Calculated properties

Within r2SCAN, BaCu2SnSe4 (No. 40) is found to have a cell volume (Z = 4) of 854.4 Å³.
Within PBEsol, AgTaO3 (No. 12) is found to have a volume of the conventional unit cell (40 atoms) of 576.3 Å³ and a volume per atom of 14.41 Å³.
Within r2SCAN+D3(BJ)-ATM, BaLaO (P4/nmm) is found to have a unit-cell volume of 238.3 Å³, a number of formula units Z of 2 and a volume per atom of 39.71 Å³.
Ti2Fe2GeAs (No. 26) was studied in r2SCAN, where its cell volume V equals 170.2 Å³, its number of formula units Z equals 2 and its volume per atom equals 14.18 Å³.
Within r2SCAN, PdSnSb (No. 216) is found to have a unit-cell volume (Z = 4) of 280.8 Å³.
Within r2SCAN, V20FeSi4C7 (Cmm2) is found to have a cell volume V of 698.2 Å³ and a number of formula units Z of 2.
Ga3NPAs (Cm) was studied in HSE06, where its volume of the conventional unit cell (12 atoms) equals 211.5 Å³.
Within GFN1-xTB (tight binding), In4BP5 (R3m) is found to have a cell volume (hexagonal axes, 30 atoms) of 716.7 Å³.
Within SCAN+rVV10, In2TlAl2Sb5 (No. 44) is found to have a conventional cell volume of 648.0 Å³ and a number of formula units Z of 2.
MnPt2AsF3 (No. 129) was studied in r2SCAN+rVV10, where its volume of the conventional unit cell (14 atoms) equals 246.8 Å³.
Within r2SCAN+U, Ce3WO6Cl3 (No. 176) is found to have a unit cell volume (26 atoms) of 413.4 Å³.
Within r2SCAN, NiRhTe4 (No. 12) is found to have a conventional cell volume (12 atoms) of 290.8 Å³.
Nb2RuCu (No. 225) was studied in r2SCAN+rVV10, where its unit cell volume equals 246.2 Å³, its number of atoms in the cell equals 16 and its volume per atom equals 15.38 Å³.
Bi2TiO5 (Cmc21) was studied in r2SCANh, where its volume of the conventional unit cell equals 496.0 Å³ and its number of formula units Z equals 4.
Hg5Zn2Se3Te4 (No. 160) was studied in PBEsol, where its volume of the unit cell (hexagonal axes, Z = 3) equals 1269 Å³ and its volume per atom equals 30.21 Å³.
Within PBE, Gd2CrS4 (I-42d) is found to have a volume of the conventional unit cell of 691.0 Å³, a number of formula units Z of 4 and a volume per atom of 24.68 Å³.